Calculated properties

r²SCAN predicts that a film of VB on ZnO(10-10) has an interface energy of 2.74 J/m².